Computed values

LiAc2NbO6 (P21/c)
functional: r2SCAN meta-GGA
E_above_hull: 0.0 meV atom⁻¹
cohesive energy Ec: 6.53 eV/atom
mass density: 8.03 g/cm3
E_form (SOC): -3.311 eV/atom

rhombohedral AgTi2(AsO4)3 (R-3c)
functional: r2SCAN meta-GGA
mass density: 4.01 g/cm3

Rb2Ag2NpS4 (C2/m), 237Np Mössbauer spectrum
functional: r²SCAN+rVV10
δIS (Np, rel. to NpAl2): 1 mm/s

trigonal W3VS7Te (P3m1), AFM stacking of FM (0001) layers
functional: rev-vdW-DF2
D(E) averaged from about 0.4 eV below to about 0.4 eV above EF: 0.205 states/eV per atom
largest single-site spin moment (m_max): 0.648 μB
ΔE with respect to the FM-initialized state: -0.68 meV per V atom

LaBiO2Te (I4mm)
functional: DFT-LDA
volume per atom: 20.0 Å³/atom

triclinic AgTa2F12 (P-1)
functional: r²SCAN+D4
remark: the magnetic order is undecided
magnetic moment per atom: 0.07 Bohr magnetons per atom

Sc3InGa2N6 (Amm2), neutral Sc vacancy (site 1 of 3), 24-atom cell
functional: r2SCAN meta-GGA
mean radial shift ⟨Δr⟩ of the defect's first neighbours (negative if inward): 0.124 Å
maximum change in position of a host atom: 0.260 Å

rhombohedral NaPuSeS (R3m)
functional: r2SCAN meta-GGA
E_above_hull: 3 meV atom⁻¹
cohesive energy Ec: 4.32 eV/atom
mass density: 6.18 g/cm3
E_form (SOC): -1.846 eV/atom

hexagonal Cs3AgTe (P63/m)
functional: HSE12s
volume per atom: 50.6 Å³/atom

tetragonal SrTiSb (I4/mmm)
functional: PBEsol+DMFT
largest screened d-shell local moment in the paramagnetic phase: 0.903 μB
instantaneous d-shell moment (maximum over sites): 1.863 μB
quasiparticle mass enhancement factor m*/mb: 1.875

tetragonal ZrFe4Al8 (I4/mmm)
functional: r2SCAN meta-GGA
mean Bader atomic volume of zirconium: 15.3 Å³
mean Bader atomic volume of iron: 21.3 Å³
mean Bader atomic volume of aluminum: 10.4 Å³

bixbyite In2O3 (Ia-3), Zn on In's site next to Zr on In's site
functional: PBE0
remark: the host may rearrange around Zn_In(+1)
Eb (positive means attraction) for (Zn_In–Zr_In)^+2 formed from Zn_In^+1 + Zr_In^+1: -0.25 eV